Calculated properties

r²SCAN predicts that monoclinic CuF2 (P21/c) has a modulus of elasticity in shear of 30.6 GPa, a Young's modulus E of 81.8 GPa, a transverse contraction ratio of 0.34, a mass per unit volume of 4.90 g/cm^3, a bulk modulus of 80.3 GPa and a universal anisotropy index (5G_V/G_R + K_V/K_R − 6) of 2.5. Experiment gives CuF2 (P21/c) a density of 4.85 g/cm³.
r²SCAN predicts that zinkosite (ZnSO4) has a modulus of elasticity in shear of 39.0 GPa, a Young's modulus E of 101 GPa, a transverse contraction ratio of 0.29, a mass per unit volume of 3.91 g/cm^3, a bulk modulus of 77.1 GPa and a universal anisotropy index (5G_V/G_R + K_V/K_R − 6) of 0.32. Experimentally, ZnSO4 (Pnma) has a density of 3.8 g/cm³ (orthorhombic, 298 K).
r2SCAN+rVV10 gives rhombohedral CdAl4As4Se (R3m, #160) a modulus of elasticity in shear of 36 GPa and a Young's modulus E of 93 GPa.
r²SCAN predicts that orthorhombic MgGaAl14 (Amm2, #38) has a modulus of elasticity in shear of 27.5 GPa, a Young's modulus E of 74.2 GPa, a transverse contraction ratio of 0.35, a mass per unit volume of 2.99 g/cm^3, a bulk modulus of 82.3 GPa and a universal anisotropy index (5G_V/G_R + K_V/K_R − 6) of 0.66.
r²SCAN gives hexagonal YMgPd2As2 (P6_3/mmc, #194) a modulus of elasticity in shear of 31.7 GPa, a Young's modulus E of 86.2 GPa, a transverse contraction ratio of 0.36, a mass per unit volume of 7.22 g/cm^3, a bulk modulus of 95.1 GPa and a universal anisotropy index (5G_V/G_R + K_V/K_R − 6) of 0.67.
r2SCAN+rVV10 gives CeAs (Fm-3m) a modulus of elasticity in shear of 47.4 GPa, a Young's modulus E of 114 GPa, a transverse contraction ratio of 0.20, a mass per unit volume of 6.44 g/cm^3, a bulk modulus of 63.5 GPa and a universal anisotropy index (5G_V/G_R + K_V/K_R − 6) of 0.94.
r²SCAN predicts that tetragonal Na2CuSbS4 (I-4, #82) has a modulus of elasticity in shear of 9 GPa and a Young's modulus E of 25 GPa.
r2SCAN+rVV10 gives monoclinic HfS3 (P2_1/m, #11) a modulus of elasticity in shear of 28.4 GPa, a Young's modulus E of 70.3 GPa, a transverse contraction ratio of 0.24, a mass per unit volume of 5.58 g/cm^3, a bulk modulus of 39.3 GPa and a universal anisotropy index (5G_V/G_R + K_V/K_R − 6) of 2.3. Experiment gives it a density of 5.7 g/cm³.
r²SCAN predicts that orthorhombic BaThRu2Si2 (Pmma, #51) has a modulus of elasticity in shear of 32 GPa and a Young's modulus E of 77 GPa.
r²SCAN gives rhombohedral Sc8As3SeS4 (R-3m, #166) a modulus of elasticity in shear of 62.5 GPa, a Young's modulus E of 154 GPa, a transverse contraction ratio of 0.23, a mass per unit volume of 4.31 g/cm^3, a bulk modulus of 95.7 GPa and a universal anisotropy index (5G_V/G_R + K_V/K_R − 6) of 0.58.
r²SCAN predicts that tetragonal MnCoIr4Al2 (P4/mmm, #123) has a modulus of elasticity in shear of 124 GPa and a Young's modulus E of 319 GPa.
r²SCAN predicts that Ag2S (Cmcm) has a modulus of elasticity in shear of 9.3 GPa, a Young's modulus E of 25.7 GPa, a transverse contraction ratio of 0.38, a mass per unit volume of 6.73 g/cm^3, a bulk modulus of 25.6 GPa and a universal anisotropy index (5G_V/G_R + K_V/K_R − 6) of 2.3. When Ag2S (acanthite, P21/c) is measured, the density is 7.2 g/cm³.